DFT results

Within r²SCAN with HSE06 band edges, ScSn2 on AlAs(001) (remark: this method failed its lab check) is found to have an n-type Schottky barrier height of 0.44 eV and a p-type Schottky barrier height of 1.55 eV.

Within r2SCAN meta-GGA, the titanium tantalum phosphide Ti2TaP2 [P4/mbm] is found to have a 11 component of the elastic stiffness tensor in Voigt notation of 298 GPa, a 12 component of the elastic stiffness tensor in Voigt notation of 89.6 GPa, a 13 component of the elastic stiffness tensor in Voigt notation of 128 GPa, a 33 component of the elastic stiffness tensor in Voigt notation of 268 GPa, a 44 component of the elastic stiffness tensor in Voigt notation of 109 GPa and a 66 component of the elastic stiffness tensor in Voigt notation of 103 GPa.

Within r²SCAN+U, a chemically disordered alloy of Ni0.667Co2.333V2O8 [Cmce] is found to have a mean first-shell distance R for Ni–O pairs of 2.07 Å and a mean first-shell distance R for Co–O pairs of 2.09 Å.

Within r2SCAN meta-GGA, the strontium nickel copper silicide Sr2NiCu3Si2 [P3m1] (remark: metallic, and in good metals electrons carry most of the heat) is found to have a Pugh's ratio B/G of 2.00, a speed of longitudinal sound waves of 4.88 km/s, a v_t of 2.67 km/s, a mean sound velocity v_m of 2.98 km/s, a Debye temperature θ_D of 331 K and a κ_ph,min of 0.79 W/mK.

Within r²SCAN+rVV10, amorphous Nb78Ta15Ti7 oxide (remark: a learned potential made the glass; this method failed its lab check; its conductivities tend to be low) is found to have a k_AF (T = 300 K) of 0.743 W/mK and an α(300 K) of 0.351 mm²/s.

Within HSE06+D3, SiP2O6F2 [P-3] is found to have a V/N of 11.6 Å3/atom.

Within PET-MAD-S 1.6 (machine-learned potential), Hg3ZnS2Se2 [P3m1] (+1% uniaxial strain along [1-100]) is found to have a V/N of 26.2 Å3/atom.

Y3ZrIr8 intermetallic [R3m] was studied in r2SCAN meta-GGA (remark: metallic, and in good metals electrons carry most of the heat), where its Pugh's ratio B/G equals 2.29, its speed of longitudinal sound waves equals 4.89 km/s, its v_t equals 2.57 km/s, its mean sound velocity v_m equals 2.87 km/s, its Debye temperature θ_D equals 329 K and its κ_ph,min equals 0.83 W/mK.

Within r²SCAN+rVV10, the BN(0001) [P63/mmc]/BaTe(100) [Fm-3m] interface is found to have an interfacial work of separation of 0.307 J m-2, a minimum distance across the interface d_min of 3.68 Å and an interfacial dipole of -0.405 eV.

Within HSE12, Fe3Cu4 intermetallic [R3] (+1.5% biaxial strain in the (10-10) plane) (remark: doubtful: the cells may be in different spin or electronic states, so their differences needn't come from the stated change) is found to have a magnetic moment per atom of 1.35 Bohr magnetons per atom.

Within vdW-DF2, SrSn2N2 [R-3m] is found to have a CBM effective mass of 0.16 m₀.

Within r2SCAN meta-GGA, the silver magnesium neptunium oxide AgMg2NpO6 [R3] is found to have an average net Bader charge per Ag atom of 0.80 e, an average net Bader charge per Mg atom of 1.77 e, an average net Bader charge per Np atom of 2.85 e and an average net Bader charge per O atom of -1.20 e.

Within r²SCAN+U, NiMnP2O7 [C2] (at 300 K) is found to have a lattice thermal conductivity of 1.8 W/mK, an isotopically pure κ_ph of 1.8 W/mK, a lattice thermal conductivity of a polycrystal with 100 nm grains of 1.6 W/mK, a thermal diffusivity due to phonons of 0.71 mm²/s and a constant-volume volumetric heat capacity ρc_v of 2.51 MJ/(m³ K).

AgSeO2F [P21/m] was studied in HSE06 hybrid DFT, where its heat of formation equals -0.86 eV/atom.

Within r2SCAN meta-GGA, rocksalt gadolinium nitride is found to have a L* value of 59, a CIELAB red-green coordinate a* of 0.00, a b* value of 2 and a C* value in CIELAB color space of 2.

Ti2SiO6 [P222] was studied in r2SCAN meta-GGA, where its V/N equals 12.8 Å3/atom.

RbK4AgO2Te [P4/mmm] was studied in r2SCAN meta-GGA (remark: doubtful), where its CBM effective mass equals 1.18 m₀.

Within HSE06 hybrid DFT, a weberite-type La3TaO7(001) slab (outermost layer La2O3, subsurface 2 O, from the bulk band edges) is found to have a CBM depth below vacuum of -0.38 eV.

Within r²SCAN with spin–orbit coupling, p-type conduction in InAsSe3 [Cmc21] (remark: The undoped crystal's own electrons and holes change the coefficient by 10 μV/K or more up to 10¹⁸ per cm³ at 900 K, and the second set's often at heavier doping and lower temperature too. Those values hang on the gap, and on giving electrons and holes the same relaxation time. r2SCAN usually makes a gap too narrow. HSE06 gives these bands a gap of 1.12 eV) is found to have a thermopower at 600 K for a doping level of 1e+18 cm⁻³ of 651 uV/K, a thermopower at 600 K for a doping level of 1e+19 cm⁻³ of 454 uV/K, a thermopower at 600 K for a doping level of 1e+20 cm⁻³ of 269 uV/K and a thermopower at 600 K for a doping level of 1e+21 cm⁻³ of 104 uV/K.

the cesium lutetium cadmium telluride CsLuCdTe3 [Cmcm] was studied in r²SCAN+rVV10, where its bulk elastic modulus equals 23 GPa.

Within r2SCAN meta-GGA, the strontium yttrium manganese sulfide Sr2YMnS5 [Cmc21] is found to have a closest Mn–S contact distance of 2.21 Å, a closest Y–S contact distance of 2.62 Å and a closest Sr–S contact distance of 2.99 Å.

Within r2SCAN meta-GGA, Na3Gd(BO3)2 [P21/c] is found to have a VBM offset between the two spin channels of 0.16 eV and an energy of the other spin channel's band edge above the conduction band minimum of 0.00 eV.

Within r²SCAN with spin–orbit coupling, conduction electrons in ThB2O5 [C2/c] (remark: The electrons are so heavy that they may hop rather than move in bands, which the calculation assumes) is found to have a thermopower at 600 K for a doping level of 1e+18 cm⁻³ of -839 uV/K, a thermopower at 600 K for a doping level of 1e+19 cm⁻³ of -640 uV/K, a thermopower at 600 K for a doping level of 1e+20 cm⁻³ of -442 uV/K and a thermopower at 600 K for a doping level of 1e+21 cm⁻³ of -242 uV/K.

the barium strontium cobalt selenide Ba2SrCoSe6 [Fm-3m] was studied in TM, where its magnetic moment per atom equals 0.07 Bohr magnetons per atom.

C26H26S2 [P-1] (at 3 GPa) was studied in rVV10 (remark: doubtful: the cell isn't fully relaxed), where its harmonic mean of the directional hole effective masses equals 1.225 m₀.

Within HSE06 with spin–orbit coupling, holes in HgCd3Te4 [P-4m2] is found to have a maximum power factor divided by relaxation time at 300 K of 5.3 ×10¹⁰ W/(m K² s), a maximum power factor divided by relaxation time at 600 K of 14 ×10¹⁰ W/(m K² s) and a maximum power factor divided by relaxation time at 900 K of 23 ×10¹⁰ W/(m K² s).

MgTaRhIr intermetallic [I-4m2] was studied in r2SCAN meta-GGA, where its closest Mg–Ir contact distance equals 2.72 Å, its closest Mg–Rh contact distance equals 2.72 Å and its closest Ta–Rh contact distance equals 2.72 Å.

Within r²SCAN+rVV10, the francium gold chloride Fr2AuCl4 [P4/mmm] is found to have an energy separation to the next valence band of the same spin of 1.51 eV.

A neutral P vacancy (site 2 of 2) in In2PAs [Cc] (32-atom cell) was studied in DFT-LDA (remark: doubtful), where its calculated widest gap in the density of states around E_F equals 0.263 eV.

NbMnFeGa intermetallic [P-43m] (on the lattice of VMnFeGa) was studied in r2SCAN meta-GGA (remark: doubtful: the cells may be in different spin or electronic states, so their differences needn't come from the stated change), where its magnetic moment per atom equals 0.75 Bohr magnetons per atom.

SrMg5Pd2 [Immm] was studied in r2SCAN meta-GGA, where its V/N equals 22.9 Å3/atom.

Al_Ga in strontium gallium aluminum sulfide SrGaAlS4 [P4/nbm] was studied in r²SCAN with HSE06 band edges, where its E(1+/0) - E_VBM equals 0.08 eV and its E_CBM - E(1+/0) equals 3.67 eV.